Calculated properties

Compound, Symmetry, Method, Heat capacity at constant pressure at 300 K by r2SCAN [J/(mol K)]
Co2MnO6H, Pmn2_1, "r2SCAN, quasi-harmonic to first order, at constant pressure, with the electrons' part, if any", 157
Heusler GaMnCo2, Fm-3m, "r2SCAN, quasi-harmonic to first order, at constant pressure, with the electrons' part, if any", 95.6
InAg16B15Se32, I-4, "r2SCAN, quasi-harmonic to first order, at constant pressure, with the electrons' part, if any", 1408
FeCo4Ga, C2/m, "r2SCAN, quasi-harmonic to first order, at constant pressure, with the electrons' part, if any", 142.2